Calculated properties

According to derived from perturbation theory for the dielectric response (r2SCAN), Bi2Sn2Se5 [C2/m] has a greatest of the three principal refractive indices of 4.75 and a mean Born dynamical charge on Bi of 6.18 e.

At the derived from perturbation theory for the dielectric response (r2SCAN) level, tetragonal NbOCl3 [P-42_1m] shows a greatest of the three principal refractive indices of 2.02 and a largest principal component of the Born dynamical charge on niobium of 7.70 e.

At the derived from perturbation theory for the dielectric response (r2SCAN) level, needle-like HfSrSe3 [Pnma] shows a greatest of the three principal refractive indices of 2.98 and a largest principal component of the Born dynamical charge on hafnium of 7.04 e.

According to derived from perturbation theory for the dielectric response (r2SCAN), monoclinic Pb2KSbTe4 [C2/m] has a greatest of the three principal refractive indices of 4.58 and a mean Born dynamical charge on Sb of 7.23 e.

According to derived from perturbation theory for the dielectric response (r2SCAN), rhombohedral Bi2PbPo2Te2 [R-3m] has a greatest of the three principal refractive indices of 5.85 and a mean Born dynamical charge on Bi of 6.80 e.

At the derived from perturbation theory for the dielectric response (r2SCAN) level, Ca2PdTe [R-3m] shows a greatest of the three principal refractive indices of 3.68 and a mean Born dynamical charge on Pd of -1.63 e.

According to derived from perturbation theory for the dielectric response (r2SCAN), Ruddlesden-Popper ZrSr2O4 has a greatest of the three principal refractive indices of 1.99 and a largest principal component of the Born dynamical charge on zirconium of 5.81 e.

According to derived from perturbation theory for the dielectric response (r2SCAN), rucklidgeite (Bi2PbTe4) has a greatest of the three principal refractive indices of 5.20 and a mean Born dynamical charge on Pb of 5.42 e.

At the derived from perturbation theory for the dielectric response (r2SCAN) level, perovskite ZrBaS3 [Pnma] shows a greatest of the three principal refractive indices of 2.89 and a largest principal component of the Born dynamical charge on zirconium of 7.69 e.